Calculated properties

1. Nb6PdGa in R-3: MACE-MPA-0 (machine-learned potential) unit cell volume (hexagonal axes, Z = 3) 420.2 Å³
2. orthorhombic Ni4Pt8Ta3V in I222: MACE-MPA-0 (machine-learned potential) unit cell volume (32 atoms) 469.2 Å³
3. cubic titanium (Ti) in Fm-3m: SevenNet-l3i5 (machine-learned potential) unit cell volume 69.33 Å³, number of atoms in the cell 4
4. Sr6MgFe2WO14 in C2: r²SCAN+U unit cell volume (48 atoms) 619.7 Å³